Formula; Space group; System; Theory; Result
LaNiGe3; I4mm; (100) surface, 8.7 Å film; r²SCAN; surface energy 0.87 J/m2
CaNH; Pnma; -; r2SCAN shifted to the HSE06 gap; "theoretical onset above band gap 0.21 eV; onset of direct absorption at 10 per μm 4.46 eV; direct absorption at 589 nm 0.00 per μm; efficiency of an ideal solar cell 0.5 μm thick by direct absorption 6.0 %"